Calculated properties

Crystal; Space group; Method; Result
Cu4AuGa; Pmmn; r²SCAN; "dNN(Cu–Cu) 2.53 Å; nearest-neighbour bond length d(Cu–Ga) 2.58 Å; nearest-neighbour bond length d(Au–Ga) 2.64 Å"
GaCu2BSe4; I-4; r²SCAN; "nearest-neighbour bond length d(B–Se) 2.09 Å; nearest-neighbour bond length d(Cu–Se) 2.38 Å; nearest-neighbour bond length d(Ga–Se) 2.42 Å"
Bi2Pd8S; Immm; r²SCAN; "nearest-neighbour bond length d(Pd–S) 2.29 Å; dNN(Pd–Pd) 2.75 Å; nearest-neighbour bond length d(Pd–Bi) 2.83 Å"
TlHgSbCl6; P-31c; r²SCAN+rVV10; "nearest-neighbour bond length d(Sb–Cl) 2.67 Å; nearest-neighbour bond length d(Hg–Cl) 2.68 Å; nearest-neighbour bond length d(Tl–Cl) 3.15 Å"
CaNiSe2O8; R-3; r²SCAN+U; "nearest-neighbour bond length d(Se–O) 1.65 Å; nearest-neighbour bond length d(Ni–O) 2.07 Å; nearest-neighbour bond length d(Ca–O) 2.80 Å"
Zr2VSe4; C2/m; r²SCAN; "nearest-neighbour bond length d(V–Se) 2.59 Å; nearest-neighbour bond length d(Zr–Se) 2.68 Å"
AuPt2Sc2; P4/mbm; r²SCAN; "nearest-neighbour bond length d(Sc–Pt) 2.68 Å; nearest-neighbour bond length d(Pt–Au) 2.89 Å"
AuMnRbTe2; Cmme; r²SCAN+rVV10; "nearest-neighbour bond length d(Au–Te) 2.59 Å; nearest-neighbour bond length d(Mn–Te) 2.74 Å; nearest-neighbour bond length d(Rb–Te) 3.79 Å"